Calculated properties

[r2SCAN+rVV10] Mg2Al2Te5 in P-3m1: energy above the convex hull = 32 meV atom⁻¹, cohesion energy = 3.36 eV atom⁻¹, density = 4.58 g/cm³, formation enthalpy with spin-orbit coupling = -0.723 eV atom⁻¹
[r²SCAN] Bi7Ti4TaO21 in C2: energy above the convex hull = 0.0 meV atom⁻¹, cohesion energy = 5.37 eV atom⁻¹, density = 8.35 g/cm³, formation enthalpy with spin-orbit coupling = -2.162 eV atom⁻¹
[r²SCAN] Ra2LaPaO6 in Fm-3m: energy above the convex hull = 0.0 meV atom⁻¹, cohesion energy = 6.51 eV atom⁻¹, density = 8.09 g/cm³, formation enthalpy with spin-orbit coupling = -3.488 eV atom⁻¹
[r²SCAN] La2TeO6 in P321: energy above the convex hull = 29 meV atom⁻¹, cohesion energy = 5.73 eV atom⁻¹, density = 5.95 g/cm³, formation enthalpy with spin-orbit coupling = -2.705 eV atom⁻¹
[r2SCAN+U] GdNiB5O10 in P21/c: energy above the convex hull = 0.0 meV atom⁻¹, density = 4.69 g/cm³
[r²SCAN] NaAgC2 in P4/mmm: energy above the convex hull = 396 meV atom⁻¹, cohesion energy = 4.43 eV atom⁻¹, density = 3.50 g/cm³
[r2SCAN+rVV10] C16H20Cl2NiO10 in P-1: energy above the convex hull = 202 meV atom⁻¹, cohesion energy = 4.73 eV atom⁻¹, density = 1.75 g/cm³
[r2SCAN+rVV10] KHg2Br4 in P1: energy above the convex hull = 46 meV atom⁻¹, cohesion energy = 2.10 eV atom⁻¹, density = 5.45 g/cm³, formation enthalpy with spin-orbit coupling = -0.903 eV atom⁻¹
[r2SCAN+rVV10] RbTl2ZnCl5 in I4/mcm: energy above the convex hull = 0.0 meV atom⁻¹, cohesion energy = 3.11 eV atom⁻¹, density = 4.91 g/cm³, formation enthalpy with spin-orbit coupling = -1.537 eV atom⁻¹
[r²SCAN] KV2SbO8 in Pnma: energy above the convex hull = 0.0 meV atom⁻¹, cohesion energy = 5.21 eV atom⁻¹, density = 3.68 g/cm³, formation enthalpy with spin-orbit coupling = -2.250 eV atom⁻¹
[r2SCAN+U] CsMnPO3F3 in P21: energy above the convex hull = 0.0 meV atom⁻¹, density = 3.77 g/cm³
[r2SCAN+U] MgVF5 in C2/c: energy above the convex hull = 36 meV atom⁻¹, density = 3.29 g/cm³